ordered Ba0.2Ca0.8Te (space group C2/m, no. 12); r2SCAN+rVV10; rms vibrational amplitude of barium along a single axis at T = 0 K 0.040 Å; rms vibrational amplitude of calcium along a single axis at T = 0 K 0.056 Å; rms vibrational amplitude of tellurium along a single axis at T = 0 K 0.041 Å
Ag2GeS3 (space group Cmc21, no. 36); r²SCAN; rms vibrational amplitude of silver along a single axis at T = 0 K 0.060 Å; rms vibrational amplitude of germanium along a single axis at T = 0 K 0.043 Å; rms vibrational amplitude of sulfur along a single axis at T = 0 K 0.056 Å
titanite (CaTiSiO5) (space group C2/c, no. 15); r²SCAN; rms vibrational amplitude of calcium along a single axis at T = 0 K 0.054 Å; rms vibrational amplitude of titanium along a single axis at T = 0 K 0.040 Å; rms vibrational amplitude of silicon along a single axis at T = 0 K 0.040 Å; rms vibrational amplitude of oxygen along a single axis at T = 0 K 0.055 Å
LaNiF5 (space group C2/c, no. 15); r2SCAN+U; rms vibrational amplitude of lanthanum along a single axis at T = 0 K 0.034 Å; rms vibrational amplitude of nickel along a single axis at T = 0 K 0.041 Å; rms vibrational amplitude of fluorine along a single axis at T = 0 K 0.073 Å